Simulation summary

compound; space group; system; method; result
orthorhombic Na2UO2(BO3); Cmcm; (001) facet, outermost layer half a layer of Na, subsurface O; r²SCAN+U; Δz of surface Na (positive away from the slab center) -0.49 Å
(10-14) rhombohedral InSbSe2 surface; R-3m; outermost layer InSbSe2, subsurface InSbSe2; r²SCAN+rVV10; "Δz of surface Se (positive away from the slab center) -0.14 Å; Δz of surface Sb (positive away from the slab center) -0.18 Å; Δz of surface In (positive away from the slab center) 0.06 Å"
(0001) rhombohedral CoGeTe3 surface; R-3; outermost layer 3 Te, subsurface Ge; r²SCAN+rVV10; Δz of surface Te (positive away from the slab center) 0.04 Å
(010) monoclinic AgAsSeS surface; Pm; outermost layer half a layer of AsS, subsurface AgSe; r2SCAN; "Δz of surface As (positive away from the slab center) -0.33 Å; Δz of surface S (positive away from the slab center) -0.33 Å"